Simulation summary

## YMgAlSe<sub>4</sub> (space group Imma, no. 74), point defect N<sub>Se</sub>, Wyck. 8h, x/a = 0, y/b = 0.01, z/c = 0.75
r²SCAN+rVV10 with HSE06 band edges results
remark: further charges may be stable
transition level above valence band (0/-1): 0.40 eV
transition level below conduction band (0/-1): 0.99 eV